Calculated properties

At the r2SCAN level, the (111) surface of Fe7Ni16B6 (F-43m) (remark: on the FeNi side of (111), O next to Fe, H to Fe and Ni) shows a barrier to splitting adsorbed H2O in r2SCAN of 0.60 eV, a transition-state energy for splitting H2O in r2SCAN of -0.16 eV and an energy of H2O's fragments side by side in r2SCAN of -1.33 eV.